At the r2SCAN meta-GGA level, monoclinic Zr₄Cr₃N₇ (#12) (remark: another spin order may be lower) shows a total spin moment per formula unit of 7.99 μB. At the r2SCAN meta-GGA level, Ba2PtH2 (I4/mmm) shows a total magnetization of 0.00 μB per formula unit. At the r2SCAN meta-GGA level, rhombohedral CdGe₃Te₄ (#160) shows a magnetic moment of 0.00 μB per formula unit. At the GGA-PBE level, hexagonal Ba₄CdSi₆ (#187) shows a magnetic moment per formula unit of 0.00 μB. At the r2SCAN meta-GGA level, rhombohedral LiMnP (#166) shows a magnetic moment of 0.00 μB per formula unit. According to r2SCAN meta-GGA, rhombohedral Fe₃GaAl (#166) has a magnetic moment of 6.43 μB/formula unit. According to MS2, L12 Ni3Fe (Pm-3m) has a total magnetic moment per formula unit of 5.34 μB. According to r²SCAN+rVV10, cubic Rb₂SCl₆ (#225) has a total spin moment of 0.00 μB/formula unit. At the GGA-PBEsol level, Fe3Pt4Ni5 (Amm2) (remark: another spin order may be lower) shows a magnetic moment of 13.93 μB/formula unit. According to BEEF-vdW, cubic GaMo₄S₈ (#216) has a total magnetic moment of 1.00 μB per formula unit. According to r2SCAN meta-GGA, orthorhombic SrZn₂O₃ (#31) has a net magnetic moment of 0.00 μB per formula unit. According to r²SCAN+rVV10, trigonal Bi₅Pd₂Ge₃Sb₅O₃₀ (#149) has a magnetic moment of 0.00 μB/formula unit. According to r2SCAN meta-GGA, cubic Sc₃CdO (#221) has a total spin moment per formula unit of 0.00 μB. At the r²SCANh level, half-Heusler TaRuSb shows a magnetic moment of 0.00 μB per formula unit. According to GGA-PBEsol, Fe13Co3 (P4/mmm) has a total spin moment of 36.00 μB per formula unit. According to r2SCAN meta-GGA, CsZnAsO4 (P21/c) has a net magnetic moment of 0.00 μB per formula unit. According to HSE06 hybrid DFT, monoclinic Cu₂Ga₂TeS₃ (#5) has a magnetic moment per formula unit of 0.00 μB. According to r²SCAN+U, orthorhombic MnVSbO₆ (#60) has a magnetic moment of 5.00 μB/formula unit. According to vdW-DF3-opt2, rhombohedral Cd₂PtTe₂Br₄ (#166) has a magnetic moment per formula unit of 0.00 μB. At the r2SCAN meta-GGA level, MgGa2Ge2O8 (P21) shows a total spin moment of 0.00 μB per formula unit. According to GGA-PBE, tetragonal ErSbTe (#129) (remark: 4f moments left out) has a total spin moment of 0.00 μB/formula unit. At the r2SCAN meta-GGA level, tetragonal La₄Se₄I (#87) shows a total magnetic moment of 0.00 μB/formula unit. According to r2SCAN meta-GGA, Nb2CoNi3 (P63/mmc) has a total magnetization of 2.94 μB per formula unit. According to HSE03, tetragonal Fe₂AuPdNi₄ (#123) (remark: another spin order may be lower) has a magnetic moment per formula unit of 10.47 μB.